Calculated properties

Formula	Symmetry	Functional	Unit cell volume (Z = 4) [Å³]
InAl2N3	P4_2/mnm, #136	DFT (r2SCAN)	297.4